{"formula": "Cu2ZnSnTe2Se2", "sg": "C2", "xc": "r2SCAN+rVV10", "unit cell volume (Z = 2) [Å³]": 406.1, "volume per atom [Å³]": 25.38}